CsSb2Br7 (#2) was studied in r2SCAN+rVV10 shifted to the HSE06 gap, where its n (λ = 589 nm, E at 32° to b) equals 2.27, its n at 589 nm along the indicatrix axis 24° from the crystallographic c axis equals 2.30 and its n (λ = 589 nm, E at 28° to a) equals 2.35.
Within r2SCAN+SOC, Co2Ni2Pt3 (#12) is found to have an anisotropy constant K of 3.13 MJ/m³, a magnetic anisotropy energy (MAE) of 0.44 meV per magnetic atom, a μ₀H_a of 9.1 T, a hardness parameter κ of 2.29, a theoretical maximum energy product of 150 kJ/m³ and a spin magnetization of 0.87 T.
ZnTiO3 (#2) (biaxially strained by -1% in the (001) plane) was studied in DFT-PBEsol, where its softest optical mode frequency at q = 0 (negative if unstable) equals 92.61 cm-1, its ⟨ε∞⟩ equals 4.045 and its static refractive index n(0) averaged over directions equals 2.011.
Ca2MgPd4Ga3 (P-4m2) was studied in DFT-r2SCAN, where its partial DOS of Ca 3d states at EF per eV and Ca atom equals 0.36, its partial DOS of Pd 4d states at EF per eV and Pd atom equals 0.19, its partial DOS of Ga 4s states at EF per eV and Ga atom equals 0.062 and its partial DOS of Ga 4p states at EF per eV and Ga atom equals 0.58.
Within DFT-r2SCAN, NiIrB (#43) is found to have a B quadrupolar coupling magnitude of 0.930 MHz and a highest zero-field quadrupole resonance frequency of the B nuclei of 0.500 MHz.
Within r2SCAN+rVV10, Immm Na2PtO2(010) on Fd-3m Ge(110), fit 2 is found to have an interface separation energy of 0.959 J m⁻², a d_min (film–substrate) of 2.03 angstrom and an interfacial dipole of -1.93 eV.
Within r2SCAN+rVV10, Ag3Te2 (#113) is found to have an absorptive part of the interband relative permittivity at 0.5 eV of 15, an absorptive part of the interband relative permittivity at 0.75 eV of 21, an absorptive part of the interband relative permittivity at 1 eV of 13, an absorptive part of the interband relative permittivity at 1.25 eV of 10, an absorptive part of the interband relative permittivity at 1.5 eV of 6.4 and an absorptive part of the interband relative permittivity at 2 eV of 3.1.
Cu2SnSb (P-6m2) was studied in OFR2, where its volume per atom equals 19 Å^3/atom.